compound & symmetry & case & theory & calculated electronic band gap [eV] \\
\hline
monoclinic MoO$_2$Cl$_2$ (molybdenum dichloride dioxide) & Cc & freestanding sheet, 1 ML & HSE06 & 3.3 \\
orthorhombic MnAl (manganese aluminum) & Imma & NM calculation & HSE06 & 0.0 \\
tetragonal Nb$_2$ReZn & P4/mmm & - & PBEsol & 0.0 \\
orthorhombic ordered W$_{0.5}$Mo$_{0.5}$Pt & Pmm2 & - & sX-LDA & 0.0 \\